Simulation summary

CrOCl, 2D form, +0.5% in-plane uniaxial strain perpendicular to the shortest lattice vector
functional: PBEsol
IP: 5.6 eV